Simulation summary

Compound, Space group, Theory, Result
Ti3S4Se2, P-3m1, rVV10, cell volume (Z = 1) 185.4 Å³
CaCu2InS4, I-42m, GGA-PBEsol, unit cell volume (16 atoms) 307.1 Å³
BaScAl, I4/mmm, r2SCAN+SOC, volume of the conventional unit cell 394.4 Å³; number of formula units Z 4
ZrTi2Sb, Cmcm, GGA-PBEsol, unit cell volume (Z = 4) 308.0 Å³